{"compound": "trigonal LiCaZnSiC₆", "space_group": "P3m1", "method": "r²SCAN", "unit cell volume [Å³]": 128.1, "number of atoms in the cell": 10, "volume per atom [Å³]": 12.81}
{"compound": "rhombohedral CoNbO₃", "space_group": "R3̄", "method": "HSE", "cell volume V (hexagonal axes) [Å³]": 333.0, "number of formula units Z": 6}
{"compound": "orthorhombic Bi2Se3", "space_group": "Pnma", "method": "r²SCAN", "unit cell volume [Å³]": 594.2, "number of formula units Z": 4}
{"compound": "orthorhombic Ag₄GeSiSb₄", "space_group": "Amm2", "method": "PET-OMAD-S (machine-learned potential)", "unit cell volume [Å³]": 462.4, "number of atoms in the cell": 20}
{"compound": "tetragonal YSc₂GaN₄", "space_group": "I4/mmm", "method": "r²SCAN", "volume of the unit cell [Å³]": 189.9, "number of atoms in the cell": 16}
{"compound": "CsKSr2STe2", "space_group": "Cm", "method": "BEEF-vdW", "volume of the unit cell [Å³]": 596.7, "number of atoms in the cell": 14, "volume per atom [Å³]": 42.62}
{"compound": "TlTaNb12O33", "space_group": "Pmmm", "method": "r²SCAN", "unit cell volume (Z = 1) [Å³]": 718.6}
{"compound": "tetragonal NbVSi", "space_group": "P4/nmm", "method": "r²SCAN", "unit cell volume (Z = 2) [Å³]": 88.04}
{"compound": "orthorhombic BaSrHf₂Te₆", "space_group": "Pmn2₁", "method": "r2SCAN+rVV10", "unit-cell volume [Å³]": 648.8, "number of formula units Z": 2, "volume per atom [Å³]": 32.44}
{"compound": "trigonal RbCaSbBr₆", "space_group": "P312", "method": "PET-MAD-S 1.6 (machine-learned potential)", "unit cell volume [Å³]": 357.2, "number of formula units Z": 1}
{"compound": "monoclinic Co₂Cu₅Ni₅", "space_group": "C2/m", "method": "SevenNet-0 (machine-learned potential)", "volume of the unit cell (24 atoms) [Å³]": 270.4}
{"compound": "rhombohedral Ca₄MgZnGa₂", "space_group": "R3̄m", "method": "r²SCAN", "unit cell volume (hexagonal axes) [Å³]": 611.3, "number of atoms in the cell": 24}
{"compound": "orthorhombic Ta₂Nb₂Pd", "space_group": "Fmmm", "method": "r²SCAN", "unit-cell volume (Z = 4) [Å³]": 346.8}
{"compound": "tetragonal ThSiTe", "space_group": "I4/mmm", "method": "GGA-PBE", "cell volume V (Z = 4) [Å³]": 320.8}
{"compound": "ScAg2NiF7", "space_group": "Imma", "method": "PBE+U", "volume of the conventional unit cell [Å³]": 636.2, "number of formula units Z": 4}
{"compound": "K2TiP2", "space_group": "Ibam", "method": "r2SCAN+rVV10", "cell volume [Å³]": 574.8, "number of atoms in the cell": 20}